Simulation summary

Q: What does DFT-HSE06 give for SrGd2O4 (space group Pnma, orthorhombic)?
A: The magnetic moment is 0.00 μB per formula unit.

Q: What does rMS-RPBEl give for Fr2RhF5 (space group P4/mmm, tetragonal)?
A: The magnetic moment is 0.00 μB per formula unit.

Q: What does DFT-HSE06 give for Tl2SrF4 (space group I4/mmm, tetragonal)?
A: The magnetic moment is 0.00 μB/formula unit.

Task: estimate the DFT-r2SCAN result for Mn2PdAl3 (space group P4/mmm).
Answer: net moment per formula unit 0.00 μB